- Li₃V₅O₈ in P1: r2SCAN+U largest atomic moment 1.95 μB, magnetisation 0.16 T, lead of parallel spins over the best other order -141 meV per magnetic atom
- Cs₂CrO₄ in C2/m: r2SCAN density 4.20 g/cm³, energy above competing phases 27 meV/atom, cohesive energy 4.46 eV/atom; vs measured: Cs2CrO4 (Pnma): density = 4.237 g/cm³
- rocksalt CaTe in Fm3̄m, -1% biaxial strain in the (111) plane: TPSS energy relative to the unstrained cell 1.533 meV/atom, mean in-plane stress, positive in tension -0.689 GPa
- IrRhCu₂ in P3m1: PET-OMat-S (machine-learned potential) lowest optical phonon at the zone centre (negative if imaginary) 77.97 cm⁻¹
- MnTa2O5F2 in I-4m2: r2SCAN+U largest atomic moment 4.14 μB, magnetisation 0.00 T, lead of parallel spins over the best other order -22 meV per magnetic atom
- ZrMoC2 in P-6m2: r2SCAN resistivity from phonons at 300 K (in the basal plane) 39.91 μΩ cm, resistivity from phonons at 300 K (along c) 22.04 μΩ cm, electron-phonon coupling constant λ 0.317, electrons' mean free path at 300 K 11.68 nm
- B1 AgCl: BLYP mean electronic relative permittivity 4.657, long-wavelength refractive index (mean over directions) 2.158, birefringence (extraordinary less ordinary index) 0.000; vs measured: electronic permittivity = 3.92 (298 K), refractive index = 2 (rounded)
- WC-type NbN in P6̄m2, -1% biaxial strain in the (11-20) plane: PET-OMAD-S (machine-learned potential) energy relative to the unstrained cell 4.112 meV/atom, mean in-plane stress, positive in tension -6.364 GPa